{"compound": "SrHgGeSe4", "space_group": "Ama2", "method": "r2SCAN+rVV10", "energy above the ground-state hull [meV atom⁻¹]": 0.0, "cohesive energy [eV/atom]": 3.42, "calculated density [g/cm3]": 5.78, "heat of formation with spin-orbit effects included [eV/atom]": -0.915, "experiment": "density = 5.814 g/cm³ (orthorhombic, 153 K, calculated from the unit cell)"}
{"compound": "MgHg2Cd2Te5", "space_group": "I-4m2", "system": "free carriers (electrons)", "method": "HSE06 + SOC", "thermoelectric power (TEP) at 900 K with doping of 1e+18 per cubic centimetre [μV K⁻¹]": -328, "thermoelectric power (TEP) at 900 K with doping of 1e+19 per cubic centimetre [μV K⁻¹]": -158}
{"compound": "amorphous Hf74Y15Si11 oxide", "method": "r2SCAN+rVV10", "remark": "a learned potential made the glass; this method failed its lab check; its conductivities tend to be low", "vibrational thermal conductivity at 100 K in the Allen–Feldman model [W m-1 K-1]": 0.393, "vibrational thermal conductivity at 150 K in the Allen–Feldman model [W m-1 K-1]": 0.541, "vibrational thermal conductivity at 200 K in the Allen–Feldman model [W m-1 K-1]": 0.652, "vibrational thermal conductivity at 250 K in the Allen–Feldman model [W m-1 K-1]": 0.732, "vibrational thermal conductivity at 400 K in the Allen–Feldman model [W m-1 K-1]": 0.862, "vibrational thermal conductivity at 500 K in the Allen–Feldman model [W m-1 K-1]": 0.902}
{"compound": "Mn3FePt4", "space_group": "P4/mmm", "method": "r²SCAN", "remark": "not the ground state", "formation energy from the elements [eV/atom]": -0.58}
{"compound": "Mg2PaN3", "space_group": "Immm", "method": "r²SCAN", "Pa 6d orbital occupancy per atom": 2.1, "centre of gravity of the occupied Pa 6d states with respect to the top of the valence band [eV]": -3.46, "Pa 5f orbital occupancy per atom": 1.7, "centre of gravity of the occupied Pa 5f states with respect to the top of the valence band [eV]": -1.88, "N 2p orbital occupancy per atom": 4.3, "centre of gravity of the occupied N 2p states with respect to the top of the valence band [eV]": -2.34}
{"compound": "Sr3La/amorphous alumina", "method": "r2SCAN with HSE06 band edges", "remark": "a learned potential made the glass; doubtful", "p-SBH [eV]": 5.016}
{"compound": "CsNdCuTe3", "space_group": "Cmcm", "method": "r2SCAN, from the optical spectrum", "plasma frequency of the Drude term [eV]": 1.79}
{"compound": "NaCd3", "space_group": "Fm-3m", "method": "r2SCAN+rVV10", "net magnetic moment μ [μB/atom]": 0.00}
{"compound": "Sn2Sb2Te4S", "space_group": "P-3m1", "method": "r2SCAN+rVV10", "volume per atom [Å^3/atom]": 30.6}
{"compound": "monolayer HfS2 on RuO2(110)", "method": "r2SCAN+rVV10", "rigid work of separation [J/m^2]": 0.329, "interlayer distance [Å]": 2.43, "work function Φ of the contact [eV]": 5.50, "vacuum level shift on adding the 2D layer [eV]": 0.0236}
{"compound": "C7H8Cl2O4", "space_group": "C2", "method": "r2SCAN+rVV10", "formation energy from the elements [eV/atom]": -0.45}
{"compound": "CaIn2Ga", "space_group": "I4/mmm", "method": "r²SCAN", "Fermi-level DOS projected onto Ca 3d orbitals (per eV per Ca atom)": 0.35, "Fermi-level DOS projected onto In 5s orbitals (per eV per In atom)": 0.11, "Fermi-level DOS projected onto In 5p orbitals (per eV per In atom)": 0.37, "Fermi-level DOS projected onto Ga 4s orbitals (per eV per Ga atom)": 0.14, "Fermi-level DOS projected onto Ga 4p orbitals (per eV per Ga atom)": 0.34}
{"compound": "YZnPO", "space_group": "R-3m", "system": "substitutional Al impurity at the Zn site (AlZn)", "method": "r2SCAN with HSE06 band edges", "PL band width W(300 K) for hole capture by the 0 state [eV]": 0.46}
{"compound": "Nb2Rh2AlSb", "space_group": "I-42d", "system": "in the Nb2Rh2InSb lattice", "method": "GGA-PBEsol", "incompressibility [GPa]": 143}
{"compound": "SrGe5Te6", "space_group": "C2/m", "method": "r²SCAN", "remark": "doubtful", "orientationally averaged effective hole mass (harmonic average) [m_0]": 0.102}
{"compound": "CaNpS3", "space_group": "Pnma", "method": "r²SCAN", "size of the spin moment per neptunium atom with spin-orbit interaction included [μB]": 2.78, "net μ_spin (SOC) [μB per formula unit]": 2.87}
{"compound": "GdYIn2Al4", "space_group": "P4/mmm", "method": "GGA-PBEsol", "net magnetic moment μ [μB/atom]": 0.86}
{"compound": "Mg2SeS", "space_group": "P3m1", "system": "(11-20) surface, ending in Mg2SeS over Mg2SeS, from the bulk band edges", "method": "r²SCAN", "conduction band minimum below the vacuum level [eV]": 3.02}
{"compound": "FeNb4S8(0001)", "space_group": "P6_3/mmc", "method": "r²SCAN", "r2SCAN molecular adsorption energy of CO2 [eV]": -0.53}
{"compound": "In3AlAs4", "space_group": "P3m1", "method": "r²SCAN", "minimum optical phonon frequency ω_min at the Γ point (imaginary modes negative) [cm^-1]": 38.25}
{"compound": "LaAl2C2", "space_group": "P-3m1", "method": "r²SCAN", "lattice parameter a [Å]": 3.497, "unit-cell parameter c [Å]": 6.598, "calculated density [g/cm3]": 5.153, "mean nearest-neighbour distance [Å]": 2.223, "shortest nearest-neighbor distance [Å]": 2.067}
{"compound": "Nb5BSi3", "space_group": "P63/mcm", "system": "Ga substituting for B, 1 in 4", "method": "r²SCAN", "substitutional energy [eV]": 2.04}
{"compound": "LiAsF6 (lithium hexafluoroarsenate)", "space_group": "R-3", "system": "F self-interstitial (F_i)", "method": "r2SCAN with HSE06 band edges", "number of singly occupied orbitals in the +1 charge state": 0.00, "number of singly occupied orbitals in the 0 charge state": 1, "number of singly occupied orbitals in the -1 charge state": 0.00}
{"compound": "La3Pd4Cd4", "space_group": "Immm", "method": "GGA-PBEsol", "DOS near E_F (about ±0.4 eV) [states/eV per atom]": 0.579, "Hill shear modulus [GPa]": 20.39, "VRH-averaged elastic modulus E [GPa]": 56.67, "polycrystalline Poisson's ratio ν (Hill average)": 0.390, "longitudinal sound velocity v_l (polycrystalline) [km s⁻¹]": 3.596, "S-wave velocity of the polycrystalline material [km s⁻¹]": 1.527}